Simulation summary

Formula & Symmetry & Theory & Remark & Result & experiment \\
\hline
Ti₂LaO₅ & Pmmn & r2SCAN+U & - & volumetric mass density 4.84 g/cm^3 & - \\
Sc₂CaSe₃ & Immm & PBEsol & - & volumetric mass density 4.81 g/cm^3; E_hull (compound itself excluded from the hull) 64 meV per atom; N(EF) 0.47 per eV per atom & - \\
V12FeGe3 & Pmmm & r2SCAN & - & volumetric mass density 7.03 g/cm^3 & - \\
La2B3C2 & Cmmm & r2SCAN & - & volumetric mass density 5.63 g/cm^3 & - \\
MoSeTe & P6₃mc & r2SCAN+D3(BJ) & - & volumetric mass density 7.358 g/cm^3; average nearest-neighbour interatomic distance 2.597 Å; unit cell dimension a 3.418 Å; c-axis length 13.50 Å; avg. NN distance at the Mo site (6 neighbors) 2.625 Å & - \\
BeSi₃₄B₂C₃₆ & Cm & r2SCAN & - & volumetric mass density 3.20 g/cm^3; E_hull (compound itself excluded from the hull) 56 meV per atom; cohesive energy of the solid 6.39 eV/atom & - \\
Zr4Se3S5 & Cm & r2SCAN+D3(BJ) & - & volumetric mass density 4.364 g/cm^3; average nearest-neighbour interatomic distance 2.592 Å; unit cell dimension a 25.02 Å; cell length b 3.719 Å; c-axis length 6.429 Å; β (conventional cell) 104.2 deg & - \\
Cs₃VO₄ (cesium orthovanadate) & Pnma & r2SCAN & - & volumetric mass density 4.60 g/cm^3; E_hull (compound itself excluded from the hull) -139 meV per atom; cohesive energy of the solid 4.62 eV/atom & - \\
BPH & Cm & r2SCAN & - & volumetric mass density 2.08 g/cm^3; E_hull (compound itself excluded from the hull) 55 meV per atom; cohesive energy of the solid 4.25 eV/atom & - \\
VS2 & P63mc & r2SCAN+rVV10 & - & volumetric mass density 3.57 g/cm^3 & - \\
amorphous Ni62Ti38 & - & r2SCAN & a learned potential made the glass & gravimetric density 7.159 g/cm^3; energy of formation from the elements -0.319 eV/atom & - \\
Be₃CdTe₄ & P4̄3m & r2SCAN+rVV10 & - & volumetric mass density 5.33 g/cm^3; E_hull (compound itself excluded from the hull) 63 meV per atom; cohesive energy of the solid 3.29 eV/atom & - \\
Ti₂KS₄ & P2₁/m & r2SCAN & - & volumetric mass density 2.70 g/cm^3; E_hull (compound itself excluded from the hull) -21 meV per atom; cohesive energy of the solid 4.80 eV/atom; N(EF) 0.36 per eV per atom & - \\
gamma-triphosphorus pentanitride & - & r2SCAN & - & volumetric mass density 3.61 g/cm^3; E_hull (compound itself excluded from the hull) 88 meV per atom; cohesive energy of the solid 4.60 eV/atom & density = 3.65 g/cm³ (γ) \\
RhNi₃La₄ & Pmm2 & r2SCAN & - & volumetric mass density 7.54 g/cm^3; E_hull (compound itself excluded from the hull) 6 meV per atom; cohesive energy of the solid 4.79 eV/atom; N(EF) 0.70 per eV per atom & - \\
Zr₂₁.₃Si₉.₈Y₂.₇O₆₆.₂ glass & - & r2SCAN+rVV10 & a learned potential made the glass & specific mass 4.55 g/cm^3 & - \\
Ta₂O₅ (tantalum pentoxide) & I4₁/amd & r2SCAN & - & volumetric mass density 7.60 g/cm^3; cohesive energy of the solid 7.39 eV/atom & Ta2O5 (rhombic): cohesive energy = 7.1745 eV per atom (0 K); Ta2O5 (α, tetragonal): density = 8.53 g/cm³ (X-ray) \\
Al₂₂.₃Si₉.₂Ca₈.₄O₆₀.₂ glass & - & r2SCAN+rVV10 & a learned potential made the glass & specific mass 2.81 g/cm^3 & - \\
Ga₄RhLa & Pmma & r2SCAN & - & volumetric mass density 7.63 g/cm^3; cohesive energy of the solid 4.13 eV/atom; N(EF) 0.26 per eV per atom & - \\
Tb5Ga2Bi2 & Cmce & PBEsol & - & volumetric mass density 9.33 g/cm^3; E_hull (compound itself excluded from the hull) -7 meV per atom; N(EF) 0.90 per eV per atom & - \\
VSnO₂ & C2/m & r2SCAN+U & - & volumetric mass density 6.14 g/cm^3 & - \\
Ni₄Ru₈VTi₃ & I4/mmm & r2SCAN & - & volumetric mass density 9.894 g/cm^3; average nearest-neighbour interatomic distance 2.591 Å; unit cell dimension a 7.552 Å; c-axis length 7.286 Å; average bond length from V to its 12 closest atoms 2.611 Å; average bond length from Ti to its 12 closest atoms 2.648 Å & - \\
NbCuO₃ & R3̄ & r2SCAN & - & volumetric mass density 5.97 g/cm^3; E_hull (compound itself excluded from the hull) 106 meV per atom; cohesive energy of the solid 5.84 eV/atom & - \\
Sn₁₉.₂Al₇.₁W₆.₂O₆₇.₅ glass & - & r2SCAN+rVV10 & a learned potential made the glass & specific mass 6.03 g/cm^3 & - \\